m-zirconium dioxide, substitutional Ta on the Zr site next to a Zr monovacancy by PBE0 (remark: v_Zr can rearrange into a lower defect) → complex binding energy for (Ta_{Zr}-V_{Zr}) (q = -3) formed from Ta_{Zr} (q = +1) + V_{Zr} (q = -4) (positive if bound) 1.04 eV
HfZrO4 (Pc), Mg on Hf's site next to Si on Hf's site, an ordered alloy by HSE06 → complex binding energy for EF = Ev + Eg/2 (positive if bound) 0.62 eV
bixbyite indium(III) oxide, substitutional Ga on the In site next to a F interstitial defect by PBE0 (remark: Ga_In–F_i(+2) can rearrange into a lower defect; Ga_In–F_i can rearrange into a lower defect; F_i(+1) can rearrange into a lower defect; F_i can rearrange into a lower defect) → complex binding energy for (Ga_{In}-Fᵢ) (q = +2) formed from Ga_{In} (q = +1) + Fᵢ (q = +1) (positive if bound) 0.41 eV
diamond cubic silicon, substitutional Au dopant next to a substitutional N dopant by r2SCAN → complex binding energy for (Au_{Si}-N_{Si}) (q = +1) formed from Au_{Si} (q = 0) + N_{Si} (q = +1) (positive if bound) 1.43 eV, complex binding energy for (Au_{Si}-N_{Si}) (q = 0) formed from Au_{Si} (q = 0) + N_{Si} (q = 0) (positive if bound) 1.54 eV, complex binding energy for (Au_{Si}-N_{Si}) (q = -1) formed from Au_{Si} (q = -1) + N_{Si} (q = 0) (positive if bound) 1.52 eV
theta-aluminum oxide, H interstitial defect next to a H interstitial defect by r2SCAN → complex binding energy for (Hᵢ-Hᵢ) (q = +2) formed from Hᵢ (q = +1) + Hᵢ (q = +1) (positive if bound) -0.44 eV, complex binding energy for (Hᵢ-Hᵢ) (q = 0) formed from Hᵢ (q = -1) + Hᵢ (q = +1) (positive if bound) 1.42 eV, complex binding energy for (Hᵢ-Hᵢ) (q = -2) formed from Hᵢ (q = -1) + Hᵢ (q = -1) (positive if bound) -0.10 eV
B4 zinc(II) oxide, substitutional Li on the Zn site next to substitutional Mg on the Zn site by r2SCAN (remark: Li_Zn probably holds its hole too weakly here) → complex binding energy for (Li_{Zn}-Mg_{Zn}) (q = -1) formed from Li_{Zn} (q = -1) + Mg_{Zn} (q = 0) (positive if bound) -0.01 eV
2H-MoS2 (P63/mmc), Ta on Mo's site next to interstitial H by r2SCAN → complex binding energy for (Ta_{Mo}-Hᵢ) (q = 0) formed from Ta_{Mo} (q = -1) + Hᵢ (q = +1) (positive if bound) 0.60 eV
rutile (titania), substitutional F on the O site next to an O monovacancy by HSE06 (remark: sensitive to the host's soft mode) → complex binding energy for (F_{O}-V_{O}) (q = +1) formed from F_{O} (q = 0) + V_{O} (q = +1) (positive if bound) -0.11 eV, complex binding energy for (F_{O}-V_{O}) (q = 0) formed from F_{O} (q = 0) + V_{O} (q = 0) (positive if bound) -0.11 eV
monoclinic HfO2 (P21/c), Sr on Hf's site next to Ti on Hf's site by PBE0 → complex binding energy for (Sr_{Hf}-Ti_{Hf}) (q = -2) formed from Sr_{Hf} (q = -2) + Ti_{Hf} (q = 0) (positive if bound) 0.49 eV, complex binding energy for (Sr_{Hf}-Ti_{Hf}) (q = -3) formed from Sr_{Hf} (q = -2) + Ti_{Hf} (q = -1) (positive if bound) -0.20 eV
zinc blende indium(III) phosphide, substitutional C on the P site next to an In monovacancy by HSE06 (remark: C_P–v_In(0) can rearrange into a lower defect; C_P–v_In can rearrange into a lower defect; v_In(0) can rearrange into a lower defect; the host may rearrange around v_In(0); v_In can rearrange into a lower defect) → complex binding energy for neutral defects (positive if bound) 1.88 eV
monoclinic gallium(III) oxide, substitutional N on the O site next to substitutional Zr on the Ga site by PBE0 → complex binding energy for (N_{O}-Zr_{Ga}) (q = +2) formed from N_{O} (q = +1) + Zr_{Ga} (q = +1) (positive if bound) -0.61 eV, complex binding energy for (N_{O}-Zr_{Ga}) (q = +1) formed from N_{O} (q = 0) + Zr_{Ga} (q = +1) (positive if bound) -0.39 eV, complex binding energy for (N_{O}-Zr_{Ga}) (q = 0) formed from N_{O} (q = -1) + Zr_{Ga} (q = +1) (positive if bound) 0.40 eV
4H-SiC (P63mc), S on C's site next to Sc on Si's site by r2SCAN → complex binding energy for (S_{C}-Sc_{Si}) (q = +1) formed from S_{C} (q = +2) + Sc_{Si} (q = -1) (positive if bound) 1.53 eV
cubic Y2O3 (Ia-3), Hf on Y's site next to interstitial O by HSE06 → complex binding energy for Fermi level at the host's own trapped hole's level (positive if bound) -0.61 eV, complex binding energy for EF = Ev + Eg/2 (positive if bound) 0.55 eV, complex binding energy for n-type limit, EF = Ec (positive if bound) -0.05 eV, complex binding energy for neutral defects (positive if bound) 3.01 eV
monoclinic IGZO (P2/m), substitutional Hf on the In site next to a F interstitial defect, atomically ordered alloy by HSE06 (remark: Hf_In–F_i can rearrange into a lower defect; F_i can rearrange into a lower defect) → complex binding energy for EF = Ev + Eg/2 (positive if bound) 0.34 eV, complex binding energy for n-type limit, EF = Ec (positive if bound) 0.34 eV, complex binding energy for neutral defects (positive if bound) 2.42 eV
zinc-blende GaAs (F-43m), Ga on As's site next to In on Ga's site by HSE06 → complex binding energy for (Ga_{As}-In_{Ga}) (q = +1) formed from Ga_{As} (q = +1) + In_{Ga} (q = 0) (positive if bound) 0.07 eV, complex binding energy for (Ga_{As}-In_{Ga}) (q = 0) formed from Ga_{As} (q = 0) + In_{Ga} (q = 0) (positive if bound) 0.16 eV, complex binding energy for (Ga_{As}-In_{Ga}) (q = -1) formed from Ga_{As} (q = -1) + In_{Ga} (q = 0) (positive if bound) 0.09 eV, complex binding energy for (Ga_{As}-In_{Ga}) (q = -2) formed from Ga_{As} (q = -2) + In_{Ga} (q = 0) (positive if bound) -0.11 eV
α-quartz silicon dioxide, substitutional S on the O site next to a Si monovacancy by HSE06 → complex binding energy for EF = Ev + Eg/2 (positive if bound) 6.76 eV, complex binding energy for neutral defects (positive if bound) 6.76 eV
wurtzite aluminum nitride (P6₃mc), substitutional O on the N site next to interstitial N by r2SCAN → complex binding energy for (O_{N}-Nᵢ) (q = 0) formed from O_{N} (q = +1) + Nᵢ (q = -1) (positive if bound) 1.25 eV
BN (F-43m), Mg on B's site next to Si on B's site by r2SCAN → complex binding energy for (Mg_{B}-Si_{B}) (q = +1) formed from Mg_{B} (q = 0) + Si_{B} (q = +1) (positive if bound) 0.30 eV, complex binding energy for (Mg_{B}-Si_{B}) (q = 0) formed from Mg_{B} (q = -1) + Si_{B} (q = +1) (positive if bound) 0.77 eV
wurtzite gallium(III) nitride, substitutional Li on the Ga site next to substitutional Zn on the Ga site by HSE06 (remark: the host may rearrange around Li_Ga–Zn_Ga(+1); a lower state of Li_Ga–Zn_Ga(+1) may be missing) → complex binding energy for (Li_{Ga}-Zn_{Ga}) (q = +1) formed from Li_{Ga} (q = +1) + Zn_{Ga} (q = 0) (positive if bound) 1.49 eV
Cu2O (Pn-3m), vacancy of Cu next to interstitial H by HSE06 (remark: the host may rearrange around H_i(-1)) → complex binding energy for n-type limit, EF = Ec (positive if bound) 0.82 eV
Si2N2O (Cmc21), Al on Si's site next to a vacancy of N by PBE0 (remark: Al_Si–v_N can rearrange into a lower defect; v_N can rearrange into a lower defect) → complex binding energy for (Al_{Si}-V_{N}) (q = 0) formed from Al_{Si} (q = -1) + V_{N} (q = +1) (positive if bound) 1.75 eV, complex binding energy for (Al_{Si}-V_{N}) (q = -2) formed from Al_{Si} (q = -1) + V_{N} (q = -1) (positive if bound) -0.57 eV